{"formula": "RbPtP", "sg": "P2₁3", "xc": "r2SCAN", "magnetic moment [Bohr magnetons per atom]": 0.00}
{"formula": "MoO3·H2O", "sg": "P21", "xc": "r2SCAN+rVV10", "interlayer sliding barrier [meV/Å²]": 26.85, "interlayer slip barrier (harder-to-shear interface if there are two) [meV/Å²]": 26.85}
{"formula": "NaNi₃O₆", "sg": "Cm", "xc": "r2SCAN+rVV10", "theoretical density [g/cm3]": 4.35, "decomposition energy (negative if stable) [meV/atom]": 11, "cohesive energy [eV/atom]": 4.49}
{"formula": "KCuTi₂Se₄", "sg": "R3̄m", "xc": "r2SCAN", "theoretical density [g/cm3]": 5.12, "cohesive energy [eV/atom]": 4.15, "D(E_F) [per eV per atom]": 0.28}